HgZnS<sub>2</sub> (space group P-4m2, no. 115) | HSE06 with spin–orbit coupling | undoped Seebeck coefficient (a, 900 K) -555 μV/K | undoped Seebeck coefficient (c, 900 K) -548 μV/K
Pb<sub>2</sub>TiO<sub>4</sub> (space group Pnma, no. 62), conduction electrons | HSE06 with spin–orbit coupling | Seebeck coefficient at 900 K (doping 1e+18 per cm³) -710 μV/K | Seebeck coefficient at 900 K (doping 1e+19 per cm³) -512 μV/K | Seebeck coefficient at 900 K (doping 1e+20 per cm³) -316 μV/K | Seebeck coefficient at 900 K (doping 1e+21 per cm³) -134 μV/K
Pa<sub>2</sub>O<sub>4</sub>Se (space group R-3m, no. 166) | r2SCAN | energy above hull 0.0 meV/atom | cohesive energy 7.22 eV/atom | density 10.06 g/cm³ | formation energy with spin-orbit coupling -3.435 eV/atom
Li<sub>2</sub>PbGeS<sub>4</sub> (space group I-42m, no. 121) | WC | volume 20.7 Å³ per atom
SrAg2S2 (space group I4/mmm) | r2SCAN (remark: doubtful) | hole mass (harmonic mean over directions) 0.674 m_e
Mo<sub>2</sub>OF<sub>8</sub> (space group C2/m, no. 12) | r²SCAN+U+rVV10 shifted to the HSE06 gap | refractive index at 589 nm (at 20° from c) 1.50 | refractive index at 589 nm (at 21° from a) 1.77 | refractive index at 589 nm (along b) 1.79
Cs<sub>3</sub>Al<sub>2</sub>Sb<sub>3</sub> (space group P2<sub>1</sub>/m, no. 11), point defect Al<sub>i</sub> | r²SCAN+rVV10 with HSE06 band edges | emission width at 300 K (hole capture at charge 0) 0.28 eV
GdNiAl<sub>2</sub> (space group Cmcm, no. 63) | r2SCAN | share of the positive part of the expansion at 300 K that modes with a negative Grüneisen parameter cancel, by r2SCAN 0.00 % | mean linear thermal expansion at 300 K in the full quasi-harmonic approximation by r2SCAN 9.7 10⁻⁶/K
Nd<sub>2</sub>SnS<sub>5</sub> (space group Pbam, no. 55), calculated at 600 K | r2SCAN | median speed (heat carriers along the best direction) 2.0 km/s | median lifetime (heat carriers along the best direction) 2.5 ps
Si<sub>x</sub>Tc<sub>1−x</sub>C (x = 0.733) (space group F-43m, no. 216), statistically disordered mixed crystal | r2SCAN | mean sizes of spin moments in atomic spheres (Tc) 0.34 μB
MnAu<sub>3</sub>(100) surface (space group I4/mmm, no. 139), film thickness 4.0 Å | PBEsol+DMFT | largest lasting moment of a d shell in the paramagnet 4.065 μB | largest instantaneous moment of a d shell 4.126 μB
Gd3RhAu2In3 (space group P-62m) | r2SCAN | mean Bader charge (Gd) 1.57 e | mean Bader charge (Rh) -1.26 e | mean Bader charge (Au) -1.64 e | mean Bader charge (In) -0.06 e
Ag<sub>5</sub>In (space group P-62m, no. 189) | r²SCAN+rVV10 | formation energy -0.05 eV per atom
KEu<sub>2</sub>Br<sub>6</sub> (space group P-31m, no. 162) | HSE06 | calculated gap of one spin 6.09 eV
Ba<sub>8</sub>Pt<sub>5</sub>(011) surface (space group Amm2, no. 38), outermost layer Ba, subsurface Ba and Pt | r2SCAN | work function 2.42 eV
Nb<sub>5</sub>Te<sub>8</sub> (space group C2/m, no. 12) | r²SCAN+rVV10 | volume 26.0 Å³ per atom